Computed values

At the DFT (r2SCAN) level, CGaMoTi (#187) shows a small-sphere absorption in water over the 400–700 nm range of 12 μm²/μm³ and a small-sphere absorption in water over the 700–1350 nm range of 4.6 μm²/μm³. At the EAM (force field) level, TiAl6 (C2/m) shows an atomic volume of 17 Å3/atom. According to DFT (r2SCAN), a vacancy on the Zr sublattice paired with a Ge atom occupying a Zr lattice site in m-O₂Zr (remark: Ge_Zr–v_Zr(-4) may not be converged) has an energy of the lowest-lying structure found with net charge -4 and pair distance 4.56 Å, referenced to the closest pair of 0.62 eV. At the WC level, Al₄As₄SZn (#160) shows a calculated Eg (direct) of 1.497 eV. At the DFT (r2SCAN) level, Pd₉PtZn₂ (#123) shows an ε1 at 633 nm of -15 and an absorptive part ε2 of the complex permittivity for 633 nm light of 18. At the r²SCAN+U level, Ba₂BiFeO₆ (#225) (for T = 300 K) shows a cubic anharmonic force as a percentage of the harmonic force at classical thermal displacements of 18, a Γ_4ph as a percentage of Γ_total for heat-carrying phonons of 10 and a tunnelling contribution as a percentage of thermal conductivity of 8. At the r²SCAN+rVV10 level, Ag₂Cl₆HgK₂ (#12) shows an average K Bader charge of 0.85 e, an average Ag Bader charge of 0.60 e, an average Hg Bader charge of 0.91 e and an average Cl Bader charge of -0.63 e. According to B1WC, Cu2CdGeTe4 (I-42m) (+1% uniaxial strain along [001]) has a calculated Eg (direct) of 0.645 eV. At the DFT (r2SCAN) level, MgNi₁₁ (#12) shows a stiffness matrix element C11 of 348 GPa, a stiffness matrix element C12 of 126 GPa, a stiffness matrix element C13 of 101 GPa, a stiffness matrix element C22 of 347 GPa, a stiffness matrix element C23 of 102 GPa and a stiffness matrix element C33 of 372 GPa. According to DFT (r2SCAN), Ni₃PtSi₄ (#6) has an average Ni Bader charge of -0.41 e, an average Pt Bader charge of -1.51 e and an average Si Bader charge of 0.69 e. At the DFT (r2SCAN) level, HfP₄Ti₃ (#156) shows a density of states at the Fermi level with spin-orbit coupling of 0.37 per eV per atom and an E_coh with spin-orbit coupling of 5.53 eV per atom. According to DFT (r2SCAN), F₂La₂SSe (#99) has a Raman shift Δν̃ of the most intense peak of 244 cm⁻¹, a percentage share of the strongest Raman line in the spectrum's area of 22, a Raman efficiency (strongest line) of 97 ×10⁻⁹ per cm per sr, a Raman scattering efficiency dS/dΩ summed over all modes of 430 ×10⁻⁹ per cm per sr and an isotropic average of the electronic dielectric tensor of 5.52. According to hybrid DFT (HSE06), B2 OSr (pressurized to 10 GPa) has a calculated band gap Eg of 4.3 eV. Measurements on OSr (NaCl type, Fm-3m) at ambient pressure find a band gap of 6.0 eV (approximate). According to DFT (PBEsol), Bi₂GaIn₂P (#119) (+2.4% shear, axes [001] and [110]) has a N(E) within ~0.2 eV of EF of 0.090 states/eV per atom, a strain energy per atom of 1.345 meV/atom and a shear stress σs of 0.576 GPa. According to PET-OMAD-S (machine-learned potential), WSe3 (Pm-3m) (+2.4% biaxial strain in the (001) plane, other dimensions held) has a minimum optical phonon frequency ω_min at the Γ point (imaginary modes negative) of -73.82 cm⁻¹. At the DFT (PBEsol) level, Fe₆IrSi (#166) shows a calculated band gap Eg of 0.0 eV.